NiSi3P4 (I-42m, no. 121) by DFT-r2SCAN → EFG tensor eigenvalue V_zz for Ni -0.32 ×10²¹ V/m², η of the EFG at Ni 0.00, magnitude of e²qQ/h at the Ni site 1.27 MHz, highest Ni NQR frequency 0.633 MHz, EFG tensor eigenvalue V_zz for P -6.75 ×10²¹ V/m², η of the EFG at P 0.10
CaInAs (P4/nmm) by r2SCAN+rVV10 → EFG tensor eigenvalue V_zz for Ca 3.51 ×10²¹ V/m², η of the EFG at Ca 0.00, magnitude of e²qQ/h at the Ca site 3.46 MHz, highest Ca NQR frequency 0.742 MHz, EFG tensor eigenvalue V_zz for In -20.9 ×10²¹ V/m², η of the EFG at In 0.00
FeSbO4 (Cmmm) by r2SCAN+U → EFG tensor eigenvalue V_zz for Fe -3.35 ×10²¹ V/m², η of the EFG at Fe 0.82, EFG tensor eigenvalue V_zz for Sb 10.8 ×10²¹ V/m², η of the EFG at Sb 0.85, magnitude of e²qQ/h at the Sb site 142 MHz, highest Sb NQR frequency 38.5 MHz
KHgAlF6 (P-31c) by DFT-r2SCAN → EFG tensor eigenvalue V_zz for K -0.27 ×10²¹ V/m², η of the EFG at K 0.00, magnitude of e²qQ/h at the K site 0.400 MHz, highest K NQR frequency 0.200 MHz, EFG tensor eigenvalue V_zz for Al 0.152 ×10²¹ V/m², η of the EFG at Al 0.00
HfZr2IrAu2Al3 (Amm2, no. 38) by DFT-r2SCAN → EFG tensor eigenvalue V_zz for Hf -10.5 ×10²¹ V/m², magnitude of e²qQ/h at the Hf site 858 MHz, highest Hf NQR frequency 182 MHz, EFG tensor eigenvalue V_zz for Zr -4.69 ×10²¹ V/m², η of the EFG at Zr 0.58
KTl2SbF6 (P21/c, no. 14) by DFT-r2SCAN → EFG tensor eigenvalue V_zz for K -1.42 ×10²¹ V/m², η of the EFG at K 0.15, magnitude of e²qQ/h at the K site 2.06 MHz, highest K NQR frequency 1.04 MHz, EFG tensor eigenvalue V_zz for Tl -3.63 ×10²¹ V/m², η of the EFG at Tl 0.79
CsAg2MnCl6 (P-1) by r2SCAN+U+rVV10 → EFG tensor eigenvalue V_zz for Cs -6.99 ×10²¹ V/m², η of the EFG at Cs 0.27, magnitude of e²qQ/h at the Cs site 0.579 MHz, highest Cs NQR frequency 0.123 MHz, EFG tensor eigenvalue V_zz for Ag -2.74 ×10²¹ V/m², η of the EFG at Ag 0.57
La2PuTaN5 (Cmc21, no. 36) by DFT-r2SCAN → EFG tensor eigenvalue V_zz for Ta -22.1 ×10²¹ V/m², η of the EFG at Ta 0.43, magnitude of e²qQ/h at the Ta site 1696 MHz, highest Ta NQR frequency 357 MHz
TmFe4B (P6/mmm, no. 191) by DFT-r2SCAN → EFG tensor eigenvalue V_zz for B -0.69 ×10²¹ V/m², η of the EFG at B 0.00, magnitude of e²qQ/h at the B site 0.678 MHz, highest B NQR frequency 0.339 MHz
MgCrN2 (Pna21, no. 33) by DFT-r2SCAN → EFG tensor eigenvalue V_zz for Mg 0.72 ×10²¹ V/m², η of the EFG at Mg 0.37, magnitude of e²qQ/h at the Mg site 3.47 MHz, highest Mg NQR frequency 1.01 MHz, EFG tensor eigenvalue V_zz for Cr -0.93 ×10²¹ V/m², η of the EFG at Cr 0.83
Sr3Au4Si2 (C2/m, no. 12) by DFT-r2SCAN → EFG tensor eigenvalue V_zz for Si 0.55 ×10²¹ V/m²
EuMgNi2Ge2 (P-3m1, no. 164) by DFT-r2SCAN → EFG tensor eigenvalue V_zz for Ge -0.28 ×10²¹ V/m², η of the EFG at Ge 0.07, magnitude of e²qQ/h at the Ge site 1.33 MHz, highest Ge NQR frequency 0.221 MHz
Hf2IrPd (Cmcm, no. 63) by DFT-r2SCAN → EFG tensor eigenvalue V_zz for Pd -5.63 ×10²¹ V/m², η of the EFG at Pd 0.53, magnitude of e²qQ/h at the Pd site 89.8 MHz, highest Pd NQR frequency 25.7 MHz
LiNiAsO4 (Pnma, no. 62) by r2SCAN+U → EFG tensor eigenvalue V_zz for Li -0.094 ×10²¹ V/m², η of the EFG at Li 0.94, magnitude of e²qQ/h at the Li site 0.091 MHz, highest Li NQR frequency 0.052 MHz, EFG tensor eigenvalue V_zz for Ni -1.47 ×10²¹ V/m², η of the EFG at Ni 0.26
SrGa2 (P6/mmm) by DFT-r2SCAN → EFG tensor eigenvalue V_zz for Sr -0.75 ×10²¹ V/m², η of the EFG at Sr 0.00, magnitude of e²qQ/h at the Sr site 5.55 MHz, highest Sr NQR frequency 0.925 MHz, EFG tensor eigenvalue V_zz for Ga 3.88 ×10²¹ V/m², η of the EFG at Ga 0.00
Li4HfVO6 (C2, no. 5) by r2SCAN+U → EFG tensor eigenvalue V_zz for Hf 11.5 ×10²¹ V/m², η of the EFG at Hf 0.75, magnitude of e²qQ/h at the Hf site 935 MHz, highest Hf NQR frequency 188 MHz, EFG tensor eigenvalue V_zz for V 5.29 ×10²¹ V/m², η of the EFG at V 0.12
K2CeSi3O9 (P63/m) by DFT-r2SCAN → EFG tensor eigenvalue V_zz for Si 3.02 ×10²¹ V/m², η of the EFG at Si 0.92
Pb2YSbO6 (Fm-3m, no. 225) by DFT-r2SCAN → EFG tensor eigenvalue V_zz for Pb 0.00 ×10²¹ V/m², EFG tensor eigenvalue V_zz for Y 0.00 ×10²¹ V/m², EFG tensor eigenvalue V_zz for Sb 0.00 ×10²¹ V/m², EFG tensor eigenvalue V_zz for O 4.58 ×10²¹ V/m², η of the EFG at O 0.00, magnitude of e²qQ/h at the O site 2.84 MHz
ThWB4 (Cmmm, no. 65) by DFT-r2SCAN → EFG tensor eigenvalue V_zz for Th -11.1 ×10²¹ V/m², η of the EFG at Th 0.83, magnitude of e²qQ/h at the Th site 837 MHz, highest Th NQR frequency 227 MHz, EFG tensor eigenvalue V_zz for W -6.88 ×10²¹ V/m², η of the EFG at W 0.74
LaRh2GeSi (I4mm, no. 107) by DFT-r2SCAN → EFG tensor eigenvalue V_zz for La -6.31 ×10²¹ V/m², η of the EFG at La 0.00, magnitude of e²qQ/h at the La site 31.5 MHz, highest La NQR frequency 6.74 MHz, EFG tensor eigenvalue V_zz for Rh -3.23 ×10²¹ V/m², η of the EFG at Rh 0.41
copper(I) sulfide (Pn-3m, no. 224) by DFT-r2SCAN → EFG tensor eigenvalue V_zz for Cu -10.8 ×10²¹ V/m², η of the EFG at Cu 0.00, magnitude of e²qQ/h at the Cu site 57.3 MHz, highest Cu NQR frequency 28.7 MHz, EFG tensor eigenvalue V_zz for S 0.00 ×10²¹ V/m²
Mg3NbFe8 (R3m, no. 160) by DFT-r2SCAN → EFG tensor eigenvalue V_zz for Nb -0.24 ×10²¹ V/m², η of the EFG at Nb 0.00, magnitude of e²qQ/h at the Nb site 1.84 MHz, highest Nb NQR frequency 0.307 MHz
Ni2Cu3 (R-3m, no. 166) by DFT-r2SCAN → EFG tensor eigenvalue V_zz for Ni -1.68 ×10²¹ V/m², η of the EFG at Ni 0.00, magnitude of e²qQ/h at the Ni site 6.60 MHz, highest Ni NQR frequency 3.30 MHz
Pd8Zn2In (Immm) by DFT-r2SCAN → EFG tensor eigenvalue V_zz for Zn -1.35 ×10²¹ V/m², η of the EFG at Zn 0.48, magnitude of e²qQ/h at the Zn site 3.99 MHz, highest Zn NQR frequency 1.15 MHz, EFG tensor eigenvalue V_zz for In -2.19 ×10²¹ V/m², η of the EFG at In 0.42